r2SCAN predicts that AcPd₂Pb (Fm-3m) has a density of 11.35 g/cm³, an energy above competing phases of 164 meV/atom, a cohesive energy of 4.24 eV/atom and a states at Fermi level of 0.85 per eV per atom.

PBEsol gives cubic Laves phase LaAl₂ (Fd-3m) a density of 4.89 g/cm³ and a states at Fermi level of 0.66 per eV per atom. Measurements on it find a density of 4.74 g/cm³ (X-ray density).

r2SCAN predicts that Na₂LiSbS₄ (I-42m) has a density of 2.88 g/cm³, an energy above competing phases of 33 meV/atom and a cohesive energy of 3.19 eV/atom.

r2SCAN gives SrFe₂N₃ (Cmc2₁) a density of 5.12 g/cm³, a cohesive energy of 4.66 eV/atom and a states at Fermi level of 0.449 per eV per atom.

r2SCAN predicts that MgGa₂GeO₆ (R3) has a density of 5.74 g/cm³, an energy above competing phases of 34 meV/atom and a cohesive energy of 5.02 eV/atom.

r²SCAN+rVV10 predicts that BaGe2Se5 (Fd-3m) has a density of 4.70 g/cm³, an energy above competing phases of 18 meV/atom and a cohesive energy of 3.84 eV/atom.

r2SCAN gives ScMnBi₂ (P-3m1) a density of 8.28 g/cm³, an energy above competing phases of 55 meV/atom, a cohesive energy of 3.34 eV/atom and a states at Fermi level of 0.46 per eV per atom.

r2SCAN gives Cs2BaBr4 (I-42d) a density of 4.31 g/cm³, an energy above competing phases of 26 meV/atom and a cohesive energy of 3.48 eV/atom. As measured, Cs2BaBr4 (phase not stated) has a density of 4.4 g/cm³ (Eu-doped).